First-principles data

Within r2SCAN, VTcOsP (I-4) is found to have a net moment per formula unit of 0.00 μB.
UNi4P2 (P42/mnm) was studied in r2SCAN, where its magnetic moment equals 0.00 μB/formula unit.
Within r2SCAN, La3Rh7Pd2 (R-3m) is found to have a net magnetic moment of 0.00 μB/formula unit.
Ca4TiN4 (P-1) was studied in r²SCANh, where its total magnetic moment equals 0.00 μB/formula unit.